Calculated properties

Task: estimate the DFT (PBEsol) result for monoclinic TiNi2Si6 (space group C2/m).
Answer: cell volume V 250.8 Å³ and number of formula units Z 2

Q: What does revPBE give for rhombohedral LaYAl2O6 (space group R32)?
A: The unit cell volume (hexagonal axes) is 331.4 Å³ and the number of atoms in the cell is 30.

Task: estimate the hybrid DFT (HSE06) result for cubic BaCaRuAlO6 (space group F-43m) (remark: not the ground state).
Answer: unit-cell volume 460.5 Å³ and number of atoms in the cell 40

Task: estimate the r2SCAN+rVV10 result for rhombohedral Cs2Zr(BO3)2 (space group R-3m).
Answer: conventional cell volume (hexagonal axes) 507.5 Å³ and number of formula units Z 3

Q: What does r2SCAN+rVV10 give for cubic Sn4BiSb3 (space group Pm-3m)?
A: The volume of the conventional unit cell is 232.8 Å³, the number of atoms in the cell is 8 and the volume per atom is 29.10 Å³.

Q: What does DFT (PBEsol) give for tetragonal SrLaAlO4 (space group I4mm)?
A: The cell volume is 175.1 Å³ and the number of atoms in the cell is 14.

Task: estimate the DFT (r2SCAN) result for tetragonal PtCu4 (space group I4/m).
Answer: unit cell volume 123.3 Å³, number of atoms in the cell 10 and volume per atom 12.33 Å³

Task: estimate the r2SCAN+D3(BJ) result for Ga3Al3TeSe2S3 (space group P31m).
Answer: cell volume V 291.0 Å³, number of atoms in the cell 12 and volume per atom 24.25 Å³

Task: estimate the r2SCAN+U result for triclinic BaMnNbO5 (space group P-1).
Answer: unit cell volume (32 atoms) 406.7 Å³ and volume per atom 12.71 Å³

Q: What does r2SCAN+rVV10 give for monoclinic C16H17NO2S (space group P21)?
A: The cell volume V (74 atoms) is 690.4 Å³.

Task: estimate the DFT (r2SCAN) result for BaCrNiAs2 (space group I-4m2) (remark: doubtful).
Answer: unit cell volume (Z = 2) 210.9 Å³ and volume per atom 21.09 Å³

Task: estimate the PET-OMat-S+D3(BJ) (machine-learned potential) result for monoclinic NbO2F (space group Cc).
Answer: unit cell volume 236.7 Å³ and number of formula units Z 4

Task: estimate the hybrid DFT (HSE06) result for monoclinic AgBS2 (space group C2/c) (remark: doubtful: it relaxed to a cell whose proportions differ from the given one's by over 8%).
Answer: conventional cell volume (16 atoms) 342.6 Å³

Q: What does DFT (r2SCAN) give for triclinic FeSi22O44(PO4) (space group P1)?
A: The unit cell volume is 914.4 Å³ and the number of formula units Z is 1.

Q: What does DFT (PBEsol) give for rhombohedral KAlC2O6 (space group R-3)?
A: The unit cell volume (hexagonal axes) is 342.1 Å³ and the number of atoms in the cell is 30.

Task: estimate the hybrid DFT (HSE06) result for CsSnH (space group Ama2).
Answer: cell volume V (Z = 4) 415.7 Å³

Task: estimate the DFT-LDA result for hexagonal MoTaSe4 (space group P-6m2).
Answer: volume of the unit cell (Z = 1) 120.5 Å³

Q: What does DFT (PBEsol) give for MnNi8Cu2 (space group C2/m)?
A: The conventional cell volume is 234.8 Å³ and the number of formula units Z is 2.

Q: What does r2SCAN+rVV10 give for orthorhombic NaUZrSe4 (space group Imma)?
A: The volume of the unit cell (Z = 4) is 797.7 Å³ and the volume per atom is 28.49 Å³.

Q: What does MACE-MPA-0 (machine-learned potential) give for trigonal NbWMo (space group P3m1)?
A: The conventional cell volume is 49.76 Å³ and the number of formula units Z is 1.

Task: estimate the r2SCAN+rVV10 result for triclinic CrZn16Sn15Sb16As16 (space group P1).
Answer: volume of the unit cell (Z = 1) 1769 Å³

Q: What does DFT (r2SCAN) give for NaPdHg (space group Imma)?
A: The cell volume V is 247.7 Å³ and the number of atoms in the cell is 12.

Q: What does AM05 give for tetragonal BaLaN (space group P4/nmm)?
A: The cell volume (6 atoms) is 185.7 Å³.

Q: What does r2SCAN+rVV10 give for SrTeO4 (space group P21/c)?
A: The cell volume is 361.0 Å³ and the number of atoms in the cell is 24.